DFT results

Ag2PdBr6 (silver palladium bromide) [P-31m, trigonal] by r²SCAN+rVV10 => magnetic moment per formula unit 0.00 μB
Ge1 Ni2 O4 [I-42m, tetragonal] by DFT (r2SCAN) (remark: another spin order may be lower) => magnetic moment 4.00 μB per formula unit
Bi1 Cs1 P2 Se6 [Pc, monoclinic] by DFT (r2SCAN) => total spin moment per formula unit 0.00 μB
Cu2MgSe2 (copper magnesium selenide) [P-3m1, trigonal] by HSEsol => magnetic moment 0.00 μB/formula unit
Ag3TaSe4 (silver tantalum selenide) [P-43m, cubic] by hybrid DFT (HSE06) => total magnetization 0.00 μB per formula unit
Fe5Co6Si (iron cobalt silicide) [Immm, orthorhombic] by DFT (r2SCAN) => total spin moment 25.35 μB per formula unit
Ag5Co2F12 (silver cobalt fluoride) [C2/m, monoclinic] by r²SCAN+U => total magnetic moment per formula unit 0.00 Bohr magnetons
Na3 O1 S3 V1 [R3m, rhombohedral] by DFT (r2SCAN) => net moment per formula unit 0.00 μB